{"formula": "AuAlS2", "sg": "Cc", "xc": "r²SCAN", "distance to the next valence band [eV]": 1.18}
{"formula": "W2OF8", "sg": "P2/c", "xc": "r2SCAN+U+rVV10", "mean Bader charge (W) [e]": 3.08, "mean Bader charge (O) [e]": -1.03, "mean Bader charge (F) [e]": -0.64}